La<sub>3</sub>CdFe<sub>4</sub>O<sub>12</sub> (space group Pm, No. 6) | r2SCAN+U | maximum spin moment within an atomic sphere 3.80 μB | total energy of the lowest non-AM ordering minus that of the lowest AM ordering -28 meV per magnetic atom
PuRhH4 (space group Cmcm) | r2SCAN | formation energy -0.48 eV per atom